NbAu2 (space group Immm) by GGA-PBEsol -> unit cell volume 100.8 Å³, number of atoms in the cell 6, volume per atom 16.80 Å³
Al2In2P3Sb (space group Pmm2) by HSE -> unit cell volume 199.4 Å³, number of formula units Z 1
PdZnIn4 (space group P4/mmm, no. 123) by GGA-PBEsol -> unit cell volume 132.1 Å³, number of atoms in the cell 6
Ba4Ta2O9 (space group P-3m1, no. 164) by HSE -> unit cell volume 252.1 Å³, number of atoms in the cell 15